Calculated properties

Ga3PO7 in R3m, temperature: 300, mass of: P, mass: 74.9; Boltzmann equation in PET-MAD, on a structure that the potential relaxed and DFT didn't, with P's mass set to 74.9; mean phonon thermal conductivity at 300 K from ML-potential Boltzmann transport with mass substitution on one element 4.63 W/(m K); phonon thermal conductivity κph in the best heat-conducting direction at 300 K with the mass of one atomic species altered (Boltzmann transport, machine learning interatomic potential) 4.80 W/(m K); Boltzmann-transport lattice thermal conductivity κl along the poorest-conducting direction at 300 K from a machine-learned force field after mass substitution on one element 4.54 W/(m K); lattice thermal conductivity anisotropy ratio κ_max/κ_min at 300 K (BTE, machine-learned potential, one element's mass changed) 1.06; average isotopically pure lattice thermal conductivity at 300 K (BTE, machine-learning potential, atomic mass of one element changed) 4.64 W/(m K); average phonon linewidth-to-frequency ratio at 300 K from the Boltzmann transport equation using a machine-learned potential with the mass of one element altered 2.98 %
CdGa2SiP4 in I-42m, temperature: 300, mass of: Si, mass: 118.7; Boltzmann equation in PET-MAD, on a structure that the potential relaxed and DFT didn't, with Si's mass set to 118.7; mean phonon thermal conductivity at 300 K from ML-potential Boltzmann transport with mass substitution on one element 25.98 W/(m K); phonon thermal conductivity κph in the best heat-conducting direction at 300 K with the mass of one atomic species altered (Boltzmann transport, machine learning interatomic potential) 27.27 W/(m K); Boltzmann-transport lattice thermal conductivity κl along the poorest-conducting direction at 300 K from a machine-learned force field after mass substitution on one element 23.40 W/(m K); lattice thermal conductivity anisotropy ratio κ_max/κ_min at 300 K (BTE, machine-learned potential, one element's mass changed) 1.17; average isotopically pure lattice thermal conductivity at 300 K (BTE, machine-learning potential, atomic mass of one element changed) 27.69 W/(m K); average phonon linewidth-to-frequency ratio at 300 K from the Boltzmann transport equation using a machine-learned potential with the mass of one element altered 0.47 %